DFT results

crystal	space group	functional	result
hexagonal tantalum nitride	P63/mmc, No. 194	optB88-vdW	unit cell volume (Z = 2) 43.15 Å³
L10 AuCu	-	HSEsol	unit cell volume (2 atoms) 28.52 Å³; volume per atom 14.26 Å³